Calculated properties

| crystal | symmetry | system | functional | remark | result |
|---|---|---|---|---|---|
| MgMn(CO3)2 | R-3 | - | r2SCAN+U | - | density of states effective mass for electrons 2.4 m_e; NC (300 K) 9.4e+19 cm⁻³; separation between the lowest conduction band and the next one of the same spin 0.22 eV; hole effective mass mp* 8.5 m_e; hole DOS effective mass 14 m_e; NV (300 K) 1.2e+21 cm⁻³ |
| RaWF6 | C2/m, monoclinic | - | r2SCAN+U | - | effective mass of holes at 5° to the ab-plane normal 17 m_e; hole effective mass mh* at 5° from [100] 34 m_e |
| Ba4Zr3PbO12 | Im-3m, cubic | uniaxial strain ε = -0.8% along [111] | r²SCAN | without LO-TO splitting | highest-frequency Γ mode without LO–TO splitting 765 1/cm |
| Cs6SrBr8 | R-3, rhombohedral | - | HSE06 | - | theoretical Eg^dir 5.42 eV; theoretical band gap with SOC 5.20 eV; theoretical smallest direct gap including spin–orbit coupling (SOC) 5.24 eV |
| MoSi2-type Au2Al | I4/mmm | - | r²SCAN | - | width of the hyperbolic frequency range 0.00 eV; mean imaginary dielectric constant ε₂ due to interband transitions at wavelengths of 800 to 2500 nm 16 |
| PbI2 on WSe2 | - | - | r2SCAN+rVV10 with HSE06 band edges | - | conduction band lineup (PbI2 measured from WSe2) -0.740 eV |
| RuReO4 | P-42_1m, tetragonal | - | r²SCAN | - | theoretical E_gap 0.00 eV |
| K3Ce3CdS8 | C2/m, monoclinic | - | r2SCAN+rVV10 | - | μ_0M_s 0.027 T; P(EF) 100 % |